{"compound": "monoclinic CsTl₃Se₂", "space_group": "No. 12", "method": "r²SCAN+rVV10", "mean Bader charge (Cs) [e]": 0.77, "mean Bader charge (Tl) [e]": 0.39, "mean Bader charge (Se) [e]": -0.96}
{"compound": "tetragonal Cu₂MgSiTe₄", "space_group": "No. 121", "system": "F_Te, in the growth limit that most favours this defect", "method": "r²SCAN+rVV10 with HSE06 band edges", "formation energy with Fermi level at valence band top (charge +1) [eV]": 2.02, "formation energy with Fermi level at valence band top (charge -1) [eV]": 3.53}
{"compound": "triclinic Cu₃(P₂O₇)₂", "space_group": "No. 2", "method": "r2SCAN meta-GGA", "nearest neighbours (P–O) [Å]": 1.49, "nearest neighbours (Cu–O) [Å]": 1.87}
{"compound": "HoNiGe3", "space_group": "Cmmm", "method": "r2SCAN meta-GGA", "density [g/cm³]": 8.32, "energy above competing phases [meV/atom]": -14, "states at Fermi level [per eV per atom]": 0.25}
{"compound": "cubic Cu₇Al", "space_group": "No. 225", "system": "at the lattice parameters of Rh₇Al", "method": "r2SCAN meta-GGA", "remark": "without LO-TO splitting", "top optical phonon [cm-1]": 231}
{"compound": "FrMoCl6", "space_group": "C2/c", "method": "r²SCAN+U+rVV10 shifted to the HSE06 gap", "calculated onset above band gap [eV]": 0.24, "onset of direct absorption at 10 per μm [eV]": 2.24, "direct absorption at 589 nm [per μm]": 4.9, "efficiency of an ideal solar cell 0.5 μm thick by direct absorption [%]": 22.2}
{"compound": "orthorhombic InGeBr₃", "space_group": "No. 63", "method": "r²SCAN+rVV10 shifted to the HSE06 gap", "calculated onset above band gap [eV]": 0.22, "onset of direct absorption at 10 per μm [eV]": 2.91, "direct absorption at 589 nm [per μm]": 0.00, "efficiency of an ideal solar cell 0.5 μm thick by direct absorption [%]": 9.9}
{"compound": "orthorhombic YBO₂Se", "space_group": "No. 36", "system": "Zr_Y, in the growth limit that most favours this defect", "method": "r²SCAN with HSE06 band edges", "formation energy with Fermi level at valence band top (charge +1) [eV]": -0.80, "formation energy with Fermi level at valence band top (charge 0) [eV]": 1.35, "formation energy with Fermi level at valence band top (charge -1) [eV]": 4.28}
{"compound": "tetragonal Sr₂AgZn₄Si₃", "space_group": "No. 115", "method": "r2SCAN meta-GGA", "plasma frequency [eV]": 4.29, "rms Fermi velocity [×10⁵ m/s]": 6.90, "resistivity times mean free path [×10⁻¹⁶ Ω m²]": 19.5, "lowest plasma frequency [eV]": 2.78, "highest plasma frequency [eV]": 4.87, "resistivity times mean free path along best axis [×10⁻¹⁶ Ω m²]": 15.2}
{"compound": "G-phase Ti₆Co₇Al₁₆", "method": "r2SCAN meta-GGA", "mean Bader charge (Ti) [e]": 1.12, "mean Bader charge (Co) [e]": -3.97, "mean Bader charge (Al) [e]": 1.32}
{"compound": "orthorhombic La₃Y₃Zn₃AlSn₂", "space_group": "No. 44", "method": "MACE-MPA-0 (machine-learned potential)", "lowest optical phonon at the zone centre (negative if imaginary) [cm⁻¹]": 39.82}
{"compound": "Sr2CoRuO6", "space_group": "C2/m", "system": "neutral O vacancy, O-rich", "method": "r2SCAN meta-GGA", "defect formation energy [eV]": 2.57}
{"compound": "tetragonal CuCr₂O₄", "space_group": "No. 141", "method": "G0W0@HSE06", "least direct gap within one spin by G0W0 from HSE06 [eV]": 2.82, "splitting of the conduction edge between the spins by G0W0 from HSE06 [eV]": 1.60, "band gap by G0W0 from HSE06 [eV]": 2.69, "splitting of the valence edge between the spins by G0W0 from HSE06 [eV]": 1.15}
{"compound": "monoclinic La₄As₂PSe", "space_group": "No. 10", "method": "r²SCAN+rVV10", "remark": "metallic, and in good metals electrons carry most of the heat", "bulk over shear modulus": 1.68, "longitudinal sound speed [km/s]": 4.78, "transverse sound speed [km/s]": 2.75, "mean sound speed [km/s]": 3.06, "Debye temperature [K]": 297, "minimum lattice thermal conductivity [W/(m K)]": 0.61}
{"compound": "orthorhombic PuFeGeH₂", "space_group": "No. 63", "method": "r2SCAN meta-GGA", "nearest neighbours (Fe–H) [Å]": 1.80, "nearest neighbours (Pu–H) [Å]": 2.27, "nearest neighbours (Fe–Ge) [Å]": 2.54}
{"compound": "orthorhombic La₂Ni₃Ga₅", "space_group": "No. 72", "method": "r2SCAN meta-GGA", "electrons per atom (filled shells, Ga 4s)": 1.1, "band centre from the Fermi level (filled shells, Ga 4s) [eV]": -6.44, "electrons per atom (filled shells, Ga 4p)": 2.2, "band centre from the Fermi level (filled shells, Ga 4p) [eV]": -2.95}